First-principles data

| crystal | space group | method | result |
|---|---|---|---|
| In3GaAsP3 | R3m | PBEsol | unit cell volume (hexagonal axes, 24 atoms) 593.4 Å³ |
| In3Al4P7 | R3m, #160 | PET-OMat-S (machine-learned potential) | unit-cell volume (hexagonal axes, 42 atoms) 970.5 Å³ |
| Hf2SiAsTe2 | P-4m2, #115 | rVV10 | volume of the conventional unit cell 144.0 Å³; number of formula units Z 1 |
| Ca3GeSe3S | Pmn2_1, #31 | r²SCAN+rVV10 | cell volume 389.9 Å³; number of atoms in the cell 16 |